{"formula": "SnRh3", "sg": "Pm-3m", "xc": "TPSS", "volume of the unit cell (4 atoms) [Å³]": 60.43}